DFT results

PET-OMAD-S (machine-learned potential) predicts that lautite (CuAsS) (Pnma) has a cell volume V (12 atoms) of 226.9 Å³.

PBE0 predicts that rutile germanium dioxide has a conventional cell volume of 55.62 Å³ and a number of atoms in the cell of 6.

r2SCAN+rVV10 gives Mn3Sb2 (P-4m2) a unit cell volume of 125.9 Å³ and a number of formula units Z of 1.

PBE+U predicts that Na3LiInVO6 (P1) has a unit cell volume of 183.4 Å³ and a number of formula units Z of 1.